DFT results

crystal; symmetry; case; functional; remark; result
MnAl12; Im-3; -; PBEsol; -; density of states within about 0.4 eV of the Fermi level 0.304 states/eV per atom
Li₂O₂; Pnma; -; r2SCAN shifted to the HSE06 gap; -; "refractive index at long wavelengths 1.63; electronic permittivity 2.65; refractive index at 589 nm 1.64; birefringence at long wavelengths 0.347; birefringence at 589 nm 0.363; Abbe number 64"
FePdP6; C2/m; -; r2SCAN; -; "density 4.68 g/cm³; energy above competing phases 24 meV/atom; cohesive energy 4.02 eV/atom; states at Fermi level 0.04 per eV per atom"
I₂SeTl₄; Cmce; (100) surface plane; r2SCAN+rVV10; perhaps lowered by a distortion; surface energy 0.18 J/m2